First-principles data

[r2SCAN+U] LiVO2 (Cmc21): cell volume V = 146.7 Å³, number of atoms in the cell = 16, volume per atom = 9.170 Å³
[vdW-DF2] K3RbSnGeAs4 (P1): unit cell volume (10 atoms) = 360.2 Å³